Simulation summary

When Pb3GeO4 (Cm) is calculated with rev-vdW-DF2, the volume of the unit cell is 287.9 Å³ and the number of atoms in the cell is 16.
When Pr2Sn2O5S2 (I4/mmm) is calculated with MACE-MPA-0 (machine-learned potential), the volume of the unit cell (22 atoms) is 390.6 Å³ and the volume per atom is 17.76 Å³.
When Heusler GaFe2Mn is calculated with LDA (remark: not the ground state), the volume of the unit cell is 171.1 Å³ and the number of formula units Z is 4.
We ran HSE06 on Sn2Ni3Pd4 (C2/m) and found that its volume of the unit cell (18 atoms) is 259.5 Å³ and its volume per atom is 14.42 Å³.
When Ba3RbO2 (Cmcm) is calculated with r²SCAN, the volume of the unit cell (Z = 4) is 1306 Å³ and the volume per atom is 54.40 Å³.
We ran r²SCAN on Ga2In3AsNSb3 (P1) and found that its volume of the unit cell is 264.7 Å³ and its number of atoms in the cell is 10.
When ordered SnSe0.8S0.2 (R-3m) is calculated with optB86b-vdW, the volume of the unit cell (hexagonal axes, 30 atoms) is 800.4 Å³.
When In3Ga5As7Sb (Pm) is calculated with PBEsol, the volume of the unit cell is 409.6 Å³, the number of atoms in the cell is 16 and the volume per atom is 25.60 Å³.